First-principles data

1. Hf4ZnC2N in No. 166: r2SCAN meta-GGA N 2p orbital occupancy per atom 4.2, occupied N 2p band centre relative to E_F -4.82 eV
2. Ca2Mg4Zn3 intermetallic in No. 12: r2SCAN meta-GGA Zn 3d orbital occupancy per atom 10, occupied Zn 3d band centre relative to E_F -7.47 eV
3. Pd6Sb2P in P-62m: r2SCAN meta-GGA P 3p orbital occupancy per atom 3.5, occupied P 3p band centre relative to E_F -5.69 eV
4. ScRuZn in Imma: r2SCAN meta-GGA Sc 3d orbital occupancy per atom 1.9, occupied Sc 3d band centre relative to E_F -1.93 eV, Ru 4d orbital occupancy per atom 7.6, occupied Ru 4d band centre relative to E_F -2.32 eV, Zn 3d orbital occupancy per atom 9.9, occupied Zn 3d band centre relative to E_F -7.38 eV
5. K2TiSi3O9·H2O in P212121: r2SCAN meta-GGA Si 3p orbital occupancy per atom 0.9, Si 3p-band center vs. VBM (occupied states) -4.07 eV, O 2p orbital occupancy per atom 5.1, O 2p-band center vs. VBM (occupied states) -2.32 eV
6. magnesium ruthenium arsenide (MgRuAs) in No. 62: r2SCAN meta-GGA Ru 4d orbital occupancy per atom 7.6, occupied Ru 4d band centre relative to E_F -2.50 eV, As 4s orbital occupancy per atom 1.6, occupied As 4s band centre relative to E_F -12.36 eV, As 4p orbital occupancy per atom 3.9, occupied As 4p band centre relative to E_F -4.76 eV
7. C5H4NBr3 in No. 12: r²SCAN+rVV10 C 2p orbital occupancy per atom 2.5, C 2p-band center vs. VBM (occupied states) -5.79 eV, H 1s orbital occupancy per atom 0.6, H 1s-band center vs. VBM (occupied states) -6.86 eV, N 2p orbital occupancy per atom 3.2, N 2p-band center vs. VBM (occupied states) -7.09 eV
8. lithium cerium oxide (Li4CeO4) in No. 63: r2SCAN meta-GGA Ce 5d orbital occupancy per atom 1.6, Ce 5d-band center vs. VBM (occupied states) -2.24 eV, Ce 4f orbital occupancy per atom 0.9, Ce 4f-band center vs. VBM (occupied states) -1.23 eV, O 2p orbital occupancy per atom 5.0, O 2p-band center vs. VBM (occupied states) -1.49 eV